formula; space group; system; functional; net magnetic moment μ [μB per atom]
GdScCu4; Pmma, #51; 1 + 1 superlattice; MS-PBEl; 1.23
CsTlCuCl6; C2, #5; -; r2SCAN+U+rVV10; 0.11